Calculated properties

| compound | space group | theory | result |
|---|---|---|---|
| L12 Pd3Au | Pm-3m | PET-OMAD-S (machine-learned potential) | unit-cell volume 60.49 Å³; number of formula units Z 1 |
| MgIn$_2$SiO$_6$ | P$\bar{6}$m2, hexagonal | PBE | unit-cell volume 118.1 Å³; number of formula units Z 1 |
| CuInW2O8 | P2 | PBE | unit-cell volume (12 atoms) 144.8 Å³ |
| Sr$_3$MgI$_6$Br$_2$ | C2/m, monoclinic | r2SCAN+rVV10 | unit-cell volume 979.7 Å³; number of formula units Z 2 |